DFT results

| compound | space group | case | functional | remark | transition level above valence band (+1/0) [eV] | transition level below conduction band (+1/0) [eV] |
|---|---|---|---|---|---|---|
| SmLi3Sb2 | P-3m1, #164 | Te-for-Sb substitution (Te(Sb)) | r²SCAN with HSE06 band edges | 4f levels left out | 0.07 | 0.00 |